First-principles data

## NbRhSb (space group F-43m, No. 216)
GGA-PBEsol results
magnetic moment: 0.67 μB per formula unit

## Ti₁₅TaO₃₂ (space group P-4m2, No. 115)
r2SCANh results
magnetic moment: 0.00 μB per formula unit

## Cs₂CuF₆ (space group I4/mmm, No. 139)
GGA-PBE results
magnetic moment: 1.00 μB per formula unit

## MnPd2Au (space group Fm-3m)
PBEsol+SOC results
remark: other calculations of this phase find no net moment
magnetic moment: 4.55 μB per formula unit

## Mn₂FeNi (space group P4/mmm, No. 123)
WC results
magnetic moment: 7.47 μB per formula unit

## TbSc₄S₅ (space group R-3m, No. 166)
r²SCAN results
remark: 4f moments left out
magnetic moment: 0.00 μB per formula unit

## Y₃TaN₄ (space group Cmmm, No. 65)
r²SCAN results
magnetic moment: 0.00 μB per formula unit

## LaMoO₃ (space group R-3, No. 148)
r2SCAN+U results
magnetic moment: 0.00 μB per formula unit

## RbCoCrF₆ (space group C2/m, No. 12)
r2SCAN+U results
magnetic moment: 0.00 μB per formula unit

## Na₃LiV₄O₁₂ (space group C2, No. 5)
PBE+U results
magnetic moment: 0.00 μB per formula unit

## SrPtXe₂F₆ (space group Fm-3m, No. 225)
r²SCAN results
magnetic moment: 0.00 μB per formula unit

## Nb₃SiTe₆ (space group Pnma, No. 62)
r2SCAN+rVV10 results
remark: the magnetic order is undecided
magnetic moment: 0.39 μB per formula unit